Computed values

With PBEsol, we obtain for monoclinic CuGaSTe (Cc) a volume of the unit cell of 354.3 Å³ and a number of atoms in the cell of 16.
Calculations on CoTe (I4/m) with r²SCAN+SOC yield a unit cell volume (Z = 8) of 307.0 Å³.
Calculations on In4GaN5 (I4/m) with PET-MAD-S 1.6 (machine-learned potential) yield a conventional cell volume of 239.7 Å³, a number of atoms in the cell of 20 and a volume per atom of 11.99 Å³.
With r²SCAN+rVV10, we obtain for monoclinic NbSnTe3Se (Pm) a volume of the unit cell of 179.2 Å³ and a number of atoms in the cell of 6.
Calculations on YAu4In (Cmmm) with HSE03 yield a unit cell volume of 237.4 Å³, a number of atoms in the cell of 12 and a volume per atom of 19.79 Å³.
With PBEsol, we obtain for tetragonal ScPdNS (P4/mmm) a unit cell volume (4 atoms) of 55.27 Å³ and a volume per atom of 13.82 Å³.
Calculations on orthorhombic Zn(SCN)2 (Fdd2) with r2SCAN yield a volume of the conventional unit cell of 1576 Å³, a number of atoms in the cell of 56 and a volume per atom of 28.15 Å³.
Calculations on DyHI2 (R3m) with r²SCAN+rVV10 yield a cell volume V (hexagonal axes) of 315.4 Å³ and a number of formula units Z of 3.